First-principles data

crystal  symmetry  functional  result
orthorhombic Zn₅MgSr₆  Cmmm  r2SCAN  mean Bader charge (Sr) 1.21 e; mean Bader charge (Mg) -0.66 e; mean Bader charge (Zn) -1.32 e
orthorhombic ULiCsS₃  Cmcm  r2SCAN+rVV10  mean Bader charge (Cs) 0.82 e; mean Bader charge (Li) 0.87 e; mean Bader charge (U) 2.12 e; mean Bader charge (S) -1.27 e
Rh5Ga2Al  Pbam  r2SCAN  mean Bader charge (Rh) -0.69 e; mean Bader charge (Ga) 0.68 e; mean Bader charge (Al) 2.09 e
hexagonal Ga₂Co₃La  P6/mmm  r2SCAN  mean Bader charge (La) 1.39 e; mean Bader charge (Co) -0.36 e; mean Bader charge (Ga) -0.15 e
K2PbZn2Se4  C2/m  r2SCAN+rVV10  mean Bader charge (K) 0.82 e; mean Bader charge (Pb) 0.94 e; mean Bader charge (Zn) 0.78 e; mean Bader charge (Se) -1.03 e
rhombohedral Hf₇Ba₂O₁₆  R-3  r2SCAN  mean Bader charge (Ba) 1.56 e; mean Bader charge (Hf) 2.72 e; mean Bader charge (O) -1.39 e
tetragonal Al₇AgCa₂  P4mm  r2SCAN  mean Bader charge (Ca) 1.38 e; mean Bader charge (Ag) -2.08 e; mean Bader charge (Al) -0.10 e
trigonal MnMgBr₆  P-31m  r2SCAN+U+rVV10  mean Bader charge (Mg) 1.71 e; mean Bader charge (Mn) 1.43 e; mean Bader charge (Br) -0.52 e
orthorhombic MoTlRb₂Br₆  Pmmn  r2SCAN+U+rVV10  mean Bader charge (Rb) 0.88 e; mean Bader charge (Tl) 0.71 e; mean Bader charge (Mo) 1.53 e; mean Bader charge (Br) -0.67 e
triclinic AlGe  P-1  r2SCAN  mean Bader charge (Al) 1.71 e; mean Bader charge (Ge) -1.71 e
orthorhombic C₃H₅CdNO₂S  P2₁2₁2₁  r2SCAN+rVV10  mean Bader charge (N) -1.13 e; mean Bader charge (H) 0.21 e; mean Bader charge (Cd) 1.16 e; mean Bader charge (C) 0.66 e; mean Bader charge (O) -1.27 e; mean Bader charge (S) -0.52 e
rhombohedral MgZn₃C₄O₁₂  R-3  r2SCAN  mean Bader charge (Mg) 1.78 e; mean Bader charge (Zn) 1.45 e; mean Bader charge (C) 2.38 e; mean Bader charge (O) -1.31 e
monoclinic Sn₃ZnY₃  C2/m  r2SCAN  mean Bader charge (Y) 1.53 e; mean Bader charge (Zn) -0.50 e; mean Bader charge (Sn) -1.36 e
triclinic Cu₂BaP₂Se₆  P-1  r2SCAN+rVV10  mean Bader charge (Ba) 1.51 e; mean Bader charge (Cu) 0.36 e; mean Bader charge (P) 0.40 e; mean Bader charge (Se) -0.50 e
BaYBO4  P21/m  r2SCAN  mean Bader charge (Ba) 1.61 e; mean Bader charge (Y) 2.21 e; mean Bader charge (B) 2.39 e; mean Bader charge (O) -1.55 e
monoclinic Bi₂In  P2₁/m  r2SCAN+rVV10  mean Bader charge (In) 0.28 e; mean Bader charge (Bi) -0.14 e
Ba2MgS3  Pnma  r2SCAN+rVV10  mean Bader charge (Ba) 1.48 e; mean Bader charge (Mg) 1.65 e; mean Bader charge (S) -1.54 e
Ba2Ir3InSn4  P-4m2  r2SCAN  mean Bader charge (Ba) 1.27 e; mean Bader charge (Ir) -1.29 e; mean Bader charge (In) 0.15 e; mean Bader charge (Sn) 0.30 e
TaMoIr2  P4/mmm  r2SCAN  mean Bader charge (Ta) 1.44 e; mean Bader charge (Mo) 0.69 e; mean Bader charge (Ir) -1.07 e
orthorhombic CaYO₄B  Pnma  r2SCAN  mean Bader charge (Ca) 1.62 e; mean Bader charge (Y) 2.23 e; mean Bader charge (B) 2.40 e; mean Bader charge (O) -1.56 e
C10H14B2CdCl4N2O4  P-1  r2SCAN+rVV10  mean Bader charge (Cl) -0.70 e
hexagonal Co₃ScSi₂  P6/mmm  r2SCAN  mean Bader charge (Sc) 1.67 e; mean Bader charge (Co) -0.68 e; mean Bader charge (Si) 0.18 e
monoclinic USe₂Cl₂  C2/m  r2SCAN+rVV10  mean Bader charge (U) 2.14 e; mean Bader charge (Se) -0.42 e; mean Bader charge (Cl) -0.65 e
triclinic C₂₆H₂₈CoF₂N₄O₁₀  P-1  r2SCAN+rVV10  mean Bader charge (N) -1.34 e; mean Bader charge (H) 0.30 e; mean Bader charge (Co) 1.43 e; mean Bader charge (C) 0.36 e; mean Bader charge (O) -1.26 e; mean Bader charge (F) -0.69 e
triclinic C₃H₁₂N₁₂O₃  P-1  r2SCAN+rVV10  mean Bader charge (C) 1.23 e; mean Bader charge (H) 0.36 e; mean Bader charge (O) -0.60 e; mean Bader charge (N) -0.51 e
rhombohedral TiGa₂CoO₆  R3  r2SCAN+U  mean Bader charge (Co) 1.42 e; mean Bader charge (Ga) 2.00 e; mean Bader charge (Ti) 2.38 e; mean Bader charge (O) -1.30 e
cubic AlRuMnNb  F-43m  r2SCAN  mean Bader charge (Nb) 0.90 e; mean Bader charge (Mn) -0.02 e; mean Bader charge (Ru) -2.14 e; mean Bader charge (Al) 1.26 e
trigonal Cu₃RbO₂  P-3m1  r2SCAN  mean Bader charge (Rb) 0.85 e; mean Bader charge (Cu) 0.46 e; mean Bader charge (O) -1.11 e
rhombohedral Rh₉YLa₂  R-3m  r2SCAN  mean Bader charge (La) 1.41 e; mean Bader charge (Y) 1.83 e; mean Bader charge (Rh) -0.52 e
In3SnBi  C2/m  r2SCAN+rVV10  mean Bader charge (In) 0.09 e; mean Bader charge (Sn) -0.04 e; mean Bader charge (Bi) -0.24 e
HgScI3  C2/m  r2SCAN+rVV10  mean Bader charge (Hg) 0.00 e; mean Bader charge (Sc) 1.79 e; mean Bader charge (I) -0.60 e
hexagonal Zn₂PdMg₃Y₃  P-62m  r2SCAN  mean Bader charge (Y) 1.52 e; mean Bader charge (Mg) 1.28 e; mean Bader charge (Pd) -3.43 e; mean Bader charge (Zn) -2.48 e